DFT results

- Au2ZnSnS4 (gold zinc tin sulfide) (space group #121): PET-OMAD-S+D3(BJ) (machine-learned potential) volume of the conventional unit cell (16 atoms) 343.5 Å³
- Pb2SiC3 (space group #156): PET-MAD-S 1.6 (machine-learned potential) volume of the conventional unit cell 98.02 Å³, number of formula units Z 1